Computed values

We ran r²SCAN+U on Ba3FeSbO7 (I4mm) and found that its C_V at 50 K is 53 J/(mol K), its C_V at 100 K is 126 J/(mol K), its C_V at 200 K is 212 J/(mol K), its C_V at 298 K is 250 J/(mol K), its C_V at 600 K is 284 J/(mol K) and its C_V at 1000 K is 294 J/(mol K).
When Rb3Mn2Br2Cl5 (I4/mmm) is calculated with r²SCAN+U+rVV10, the C_V at 50 K is 148 J/(mol K), the C_V at 100 K is 233 J/(mol K), the C_V at 200 K is 278 J/(mol K), the C_V at 298 K is 289 J/(mol K), the C_V at 600 K is 296 J/(mol K) and the C_V at 1000 K is 299 J/(mol K).
We ran r²SCAN on SrPd4O8 (R-3m) and found that its C_V at 50 K is 38 J/(mol K), its C_V at 100 K is 92 J/(mol K), its C_V at 200 K is 191 J/(mol K), its C_V at 298 K is 247 J/(mol K), its C_V at 600 K is 302 J/(mol K) and its C_V at 1000 K is 316 J/(mol K).
When Ag4Bi2O5 (Pnna) is calculated with r²SCAN, the C_V at 50 K is 97 J/(mol K), the C_V at 100 K is 152 J/(mol K), the C_V at 200 K is 211 J/(mol K), the C_V at 298 K is 240 J/(mol K), the C_V at 600 K is 264 J/(mol K) and the C_V at 1000 K is 271 J/(mol K).
We ran r²SCAN+U on Ba2CoF6 (Cmce) and found that its C_V at 50 K is 49.5 J/(mol K), its C_V at 100 K is 119.7 J/(mol K), its C_V at 200 K is 182.7 J/(mol K), its C_V at 298 K is 203.4 J/(mol K), its C_V at 600 K is 218.7 J/(mol K) and its C_V at 1000 K is 222.3 J/(mol K).
We ran r²SCAN on Ba2Y2O5 (C2/m) and found that its C_V at 50 K is 41.4 J/(mol K), its C_V at 100 K is 100.8 J/(mol K), its C_V at 200 K is 167.4 J/(mol K), its C_V at 298 K is 194.4 J/(mol K), its C_V at 600 K is 216.0 J/(mol K) and its C_V at 1000 K is 221.4 J/(mol K).
When MnOSe (Pnma) is calculated with r²SCAN+rVV10, the C_V at 50 K is 11.1 J/(mol K), the C_V at 100 K is 29.7 J/(mol K), the C_V at 200 K is 53.1 J/(mol K), the C_V at 298 K is 63.0 J/(mol K), the C_V at 600 K is 71.4 J/(mol K) and the C_V at 1000 K is 73.5 J/(mol K).
We ran r²SCAN on Ag4MnGe2S7 (Cc) and found that its C_V at 50 K is 123 J/(mol K), its C_V at 100 K is 207 J/(mol K), its C_V at 200 K is 291 J/(mol K), its C_V at 298 K is 321 J/(mol K), its C_V at 600 K is 342 J/(mol K) and its C_V at 1000 K is 346 J/(mol K).
When Ta4Fe2N (Fd-3m) is calculated with r²SCAN, the C_V at 50 K is 37.1 J/(mol K), the C_V at 100 K is 93.8 J/(mol K), the C_V at 200 K is 138.6 J/(mol K), the C_V at 298 K is 154.7 J/(mol K), the C_V at 600 K is 168.7 J/(mol K) and the C_V at 1000 K is 172.2 J/(mol K).
When Y2VO4(AsO4) (I-4m2) is calculated with r²SCAN, the C_V at 50 K is 30 J/(mol K), the C_V at 100 K is 96 J/(mol K), the C_V at 200 K is 178 J/(mol K), the C_V at 298 K is 220 J/(mol K), the C_V at 600 K is 271 J/(mol K) and the C_V at 1000 K is 288 J/(mol K).
We ran r²SCAN on Ba5Rh2O9 (P321) and found that its C_V at 50 K is 91 J/(mol K), its C_V at 100 K is 182 J/(mol K), its C_V at 200 K is 294 J/(mol K), its C_V at 298 K is 342 J/(mol K), its C_V at 600 K is 382 J/(mol K) and its C_V at 1000 K is 394 J/(mol K).
We ran r²SCAN+rVV10 on Ag2Sn3Te4 (C2/m) and found that its C_V at 50 K is 145.8 J/(mol K), its C_V at 100 K is 198.0 J/(mol K), its C_V at 200 K is 217.8 J/(mol K), its C_V at 298 K is 221.4 J/(mol K), its C_V at 600 K is 224.1 J/(mol K) and its C_V at 1000 K is 224.1 J/(mol K).
We ran r²SCAN+rVV10 on Rb2Nb3Cl9 (C2/m) and found that its C_V at 50 K is 101 J/(mol K), its C_V at 100 K is 207 J/(mol K), its C_V at 200 K is 297 J/(mol K), its C_V at 298 K is 323 J/(mol K), its C_V at 600 K is 343 J/(mol K) and its C_V at 1000 K is 347 J/(mol K).
We ran r²SCAN+U on sarcopside Fe3(PO4)2 (P21/c) and found that its C_V at 50 K is 30 J/(mol K), its C_V at 100 K is 92 J/(mol K), its C_V at 200 K is 174 J/(mol K), its C_V at 298 K is 221 J/(mol K), its C_V at 600 K is 285 J/(mol K) and its C_V at 1000 K is 308 J/(mol K).
We ran r²SCAN+rVV10 on Sr2SiSe4 (Ama2) and found that its C_V at 50 K is 69.3 J/(mol K), its C_V at 100 K is 119.0 J/(mol K), its C_V at 200 K is 151.9 J/(mol K), its C_V at 298 K is 163.1 J/(mol K), its C_V at 600 K is 171.5 J/(mol K) and its C_V at 1000 K is 173.6 J/(mol K).
When CsGdS2 (R-3m) is calculated with r²SCAN+rVV10, the C_V at 50 K is 37.6 J/(mol K), the C_V at 100 K is 68.0 J/(mol K), the C_V at 200 K is 89.2 J/(mol K), the C_V at 298 K is 94.8 J/(mol K), the C_V at 600 K is 98.4 J/(mol K) and the C_V at 1000 K is 99.2 J/(mol K).
We ran r²SCAN on BaSnTeO6 (P-31c) and found that its C_V at 50 K is 35.1 J/(mol K), its C_V at 100 K is 74.7 J/(mol K), its C_V at 200 K is 133.2 J/(mol K), its C_V at 298 K is 168.3 J/(mol K), its C_V at 600 K is 207.0 J/(mol K) and its C_V at 1000 K is 217.8 J/(mol K).
When CrO(SeO4) (P-1) is calculated with r²SCAN, the C_V at 50 K is 16.1 J/(mol K), the C_V at 100 K is 47.6 J/(mol K), the C_V at 200 K is 96.6 J/(mol K), the C_V at 298 K is 124.6 J/(mol K), the C_V at 600 K is 157.5 J/(mol K) and the C_V at 1000 K is 168.0 J/(mol K).
When ordered Mg0.5Zn0.5Se (P3m1) is calculated with r²SCAN+rVV10, the C_V at 50 K is 15.6 J/(mol K), the C_V at 100 K is 30.6 J/(mol K), the C_V at 200 K is 42.8 J/(mol K), the C_V at 298 K is 46.4 J/(mol K), the C_V at 600 K is 49.0 J/(mol K) and the C_V at 1000 K is 49.6 J/(mol K).
We ran r²SCAN on Sr2YGaS5 (Cmc21) and found that its C_V at 50 K is 58.5 J/(mol K), its C_V at 100 K is 130.5 J/(mol K), its C_V at 200 K is 189.9 J/(mol K), its C_V at 298 K is 207.0 J/(mol K), its C_V at 600 K is 219.6 J/(mol K) and its C_V at 1000 K is 223.2 J/(mol K).
We ran r²SCAN on Dy3GaO6 (Cmc21) and found that its C_V at 50 K is 35 J/(mol K), its C_V at 100 K is 87 J/(mol K), its C_V at 200 K is 160 J/(mol K), its C_V at 298 K is 198 J/(mol K), its C_V at 600 K is 234 J/(mol K) and its C_V at 1000 K is 244 J/(mol K).
Experiment gives AsI3 (R-3) a heat capacity of 105.8 J/(mol K) (single crystal, 298 K). We ran r²SCAN+rVV10 on AsI3 (R-3) and found that its C_V at 50 K is 62.0 J/(mol K), its C_V at 100 K is 85.2 J/(mol K), its C_V at 200 K is 95.6 J/(mol K), its C_V at 298 K is 97.6 J/(mol K), its C_V at 600 K is 99.2 J/(mol K) and its C_V at 1000 K is 99.6 J/(mol K).
When langasite-type Ba3Co3(TeO6)(PO4)2 is calculated with r²SCAN+U, the C_V at 50 K is 101 J/(mol K), the C_V at 100 K is 212 J/(mol K), the C_V at 200 K is 343 J/(mol K), the C_V at 298 K is 421 J/(mol K), the C_V at 600 K is 518 J/(mol K) and the C_V at 1000 K is 552 J/(mol K).
When Ag6RuF12 (R-3) is calculated with r²SCAN, the C_V at 50 K is 162 J/(mol K), the C_V at 100 K is 281 J/(mol K), the C_V at 200 K is 388 J/(mol K), the C_V at 298 K is 428 J/(mol K), the C_V at 600 K is 460 J/(mol K) and the C_V at 1000 K is 469 J/(mol K).